Simulation summary

compound  space group  case  theory  result
zirconium tetrafluoride  P2₁/c  Al_Zr  DFT-HSE06  (−1/0) acceptor level above the valence band 2.32 eV; (−1/0) acceptor level below the conduction band 5.52 eV
YMn3(BO3)4  R3  -  r²SCAN+U  V/N 9.9 A^3/atom
Zr₃Co₇Ni₂  R-3m  -  r²SCAN + SOC  spin magnetisation 0.63 T
CsAl(SeO₄)₂  P-3  -  DFT-r2SCAN  number of 2p electrons per oxygen atom in filled states 4.9; mean energy of the filled oxygen 2p states measured from the valence band edge -2.17 eV
PbZrO3  P4mm  -  HSE06@PBE  calculated minimum direct band gap 3.703 eV
YAuSi  Immm  -  DFT-r2SCAN  closest Si–Si contact distance 2.34 Å; nearest-neighbour Au–Si distance 2.43 Å; nearest-neighbour Y–Au distance 3.11 Å
Ca₃GaN  Pm-3m  P_N, 1 in 7  DFT (LDA)  ΔE_sub 1.33 eV
Hg2Cd2ZnTe5  I-4m2  neutral Zn vacancy, Zn-rich  r²SCAN+rVV10  defect formation energy (no ionic relaxation) 2.56 eV; change in total magnetization 0.0 μB
Ag₂ZnPbTe₄  I-42m  at 2 GPa  HISS  V/N 31.3 A^3/atom
WSTe  C2/m  -  DFT-r2SCAN  N(E) within ~0.2 eV of E_F 0.312 states/eV per atom
Fe₁₃Si₃  Pm-3m  -  DFT-r2SCAN  color coordinate L* 80; redness (a*) 0.00
Ca4Co  Pm-3m  -  DFT-PBEsol  N(E) within ~0.4 eV of E_F 1.020 states/eV per atom